Computed values

## VAuGa<sub>2</sub> (P4/mmm)
PET-OMat-S (machine-learned potential) results
cell volume V: 62.82 Å³
number of formula units Z: 1

## FeCoV<sub>2</sub>O<sub>6</sub> (P-1)
PBE+U results
volume of the unit cell (10 atoms): 117.4 Å³